We ran DFT-r2SCAN on T′-phase neodymium copper oxide and found that its formation energy from the elements is -2.76 eV atom⁻¹.
When CsZnFeTe$_3$ in Pmm2, No. 25 is calculated with r²SCAN+rVV10, the maximum local moment m$_{max}$ is 3.40 μB, the saturation magnetization is 0.00 T, the magnitude of the spin polarization at the Fermi level is 0.0 % and the energy of the lowest non-ferromagnetic order relative to the ferromagnetic state is -310 meV per magnetic atom.
When a Ta$_2$WSi$_6$(001) slab in C222, No. 21 (19.6 Å film) is calculated with DFT-PBEsol, the electron work function is 4.11 eV.
We ran SCAN on YCu$_2$In in Fm$\bar{3}$m, No. 225 (on the lattice of YAg2In) and found that its electronic DOS in a window of about ±0.2 eV centered on the Fermi energy is 0.359 states/eV per atom and its average Fermi velocity is 7.214 10⁵ m/s.
We ran DFT-HSE06 on anhydrous lithium hydroxide in P4/nmm, No. 129 and found that its formation energy from the elements is -1.61 eV atom⁻¹. As measured, LiOH (P4/nmm) has a formation enthalpy of -487.2 kJ/mol (tetragonal, 298 K).
We ran r²SCAN, from the optical spectrum on Li$_2$In$_3$ in P4/mmm, No. 123 and found that its plasma frequency of the conduction electrons is 6.61 eV.
We ran DFT-r2SCAN on Zr$_5$NbSn$_2$ in P$\bar{4}$m2, No. 115 and found that its volume is 21.7 Å³/atom.
When CoNi$_4$As$_2$ in Pnnm, No. 58 is calculated with DFT-r2SCAN, the net magnetization is 0.00 μ_B/atom.
We ran r²SCAN+U on vanadium(III) oxyfluoride in Pnma, No. 62 and found that its volume is 12.0 Å³/atom.
We ran DFT-r2SCAN on Ta$_2$AuBe$_2$ in Cmmm, No. 65 and found that its formation energy from the elements is -0.22 eV atom⁻¹.
When rock-salt barium monotelluride (+2% biaxial strain in the (110) plane, other dimensions held) is calculated with WC, the calculated band gap is 1.50 eV.
When CsSrHTe in P$\bar{6}$m2, No. 187 is calculated with DFT-r2SCAN, the net magnetization is 0.00 μ_B/atom.